{"compound": "Ti-Zn-Bi compound Ti6ZnBi2", "space_group": "P-62m", "method": "r2SCAN meta-GGA", "DOS at E_F with SOC [per eV per atom]": 0.62}
{"compound": "Rb-Tl compound Rb5Tl9", "space_group": "P-62m", "method": "r2SCAN meta-GGA", "DOS at E_F with SOC [per eV per atom]": 0.43}
{"compound": "Zr-Ir compound Zr3Ir2", "space_group": "P-3m1", "method": "r2SCAN meta-GGA", "DOS at E_F with SOC [per eV per atom]": 0.57, "cohesive energy including spin-orbit coupling [eV atom⁻¹]": 6.71}
{"compound": "Ta14NbRu", "space_group": "Cmmm", "method": "r2SCAN meta-GGA", "DOS at E_F with SOC [per eV per atom]": 1.07, "cohesive energy including spin-orbit coupling [eV atom⁻¹]": 7.43}
{"compound": "SnTa2Te4", "space_group": "P21/c", "method": "r2SCAN+rVV10", "DOS at E_F with SOC [per eV per atom]": 0.04}
{"compound": "Rh-Ta-Al compound Rh2TaAl", "space_group": "I4/mmm", "method": "r2SCAN meta-GGA", "DOS at E_F with SOC [per eV per atom]": 0.27, "cohesive energy including spin-orbit coupling [eV atom⁻¹]": 6.23}
{"compound": "Ca-Mg-Pd-Sn compound CaMg2Pd2Sn2", "space_group": "R-3m", "method": "r2SCAN meta-GGA", "DOS at E_F with SOC [per eV per atom]": 0.45}
{"compound": "Ba2Sn8Bi", "space_group": "P-1", "method": "r2SCAN meta-GGA", "DOS at E_F with SOC [per eV per atom]": 0.40}
{"compound": "ordered Hf0.5Zr0.5Zn2", "space_group": "Immm", "method": "r2SCAN meta-GGA", "DOS at E_F with SOC [per eV per atom]": 0.57, "cohesive energy including spin-orbit coupling [eV atom⁻¹]": 3.23}
{"compound": "Hf-Ti-Ga compound HfTi2Ga2", "space_group": "P4/mbm", "method": "r2SCAN meta-GGA", "DOS at E_F with SOC [per eV per atom]": 0.75}
{"compound": "chromium platinum phosphide CrPt5P", "space_group": "P4/mmm", "method": "r2SCAN meta-GGA", "DOS at E_F with SOC [per eV per atom]": 0.66, "cohesive energy including spin-orbit coupling [eV atom⁻¹]": 5.05}
{"compound": "Cu5Au", "space_group": "Cmmm", "method": "r2SCAN meta-GGA", "DOS at E_F with SOC [per eV per atom]": 0.30}
{"compound": "ordered Hf0.5Zr0.5Ge2", "space_group": "Amm2", "method": "r2SCAN meta-GGA", "DOS at E_F with SOC [per eV per atom]": 0.26}
{"compound": "manganese antimonide Mn2Sb3", "space_group": "R-3c", "method": "r2SCAN meta-GGA", "DOS at E_F with SOC [per eV per atom]": 0.41}
{"compound": "magnesium gold arsenide MgAuAs", "space_group": "P63/mmc", "method": "r2SCAN meta-GGA", "DOS at E_F with SOC [per eV per atom]": 0.10}
{"compound": "Pd4BaSbAs2", "space_group": "P4/mmm", "method": "r2SCAN meta-GGA", "DOS at E_F with SOC [per eV per atom]": 0.47}
{"compound": "tantalum niobium silicide Ta2NbSi6", "space_group": "C222", "method": "r2SCAN meta-GGA", "DOS at E_F with SOC [per eV per atom]": 0.32, "cohesive energy including spin-orbit coupling [eV atom⁻¹]": 5.96}
{"compound": "Ir-Ti-In compound Ir2TiIn", "space_group": "I4/mmm", "method": "r2SCAN meta-GGA", "DOS at E_F with SOC [per eV per atom]": 0.28}
{"compound": "nickel tin telluride NiSnTe4", "space_group": "P2/m", "method": "r2SCAN+rVV10", "DOS at E_F with SOC [per eV per atom]": 0.38}
{"compound": "CaPtGe", "space_group": "Pnma", "method": "r2SCAN meta-GGA", "DOS at E_F with SOC [per eV per atom]": 0.41}
{"compound": "Ba-Mg-Ag-Bi compound BaMgAgBi2", "space_group": "I-4m2", "method": "r2SCAN+rVV10", "DOS at E_F with SOC [per eV per atom]": 0.31}
{"compound": "potassium bismuth chloride KBi2Cl8", "space_group": "Cmmm", "method": "r2SCAN+rVV10", "DOS at E_F with SOC [per eV per atom]": 0.04}
{"compound": "Sc2MgPt", "space_group": "P4/mmm", "method": "r2SCAN meta-GGA", "DOS at E_F with SOC [per eV per atom]": 0.56, "cohesive energy including spin-orbit coupling [eV atom⁻¹]": 4.42}
{"compound": "calcium palladium neptunium selenide CaPdNpSe3", "space_group": "P21/m", "method": "r2SCAN meta-GGA", "DOS at E_F with SOC [per eV per atom]": 0.50}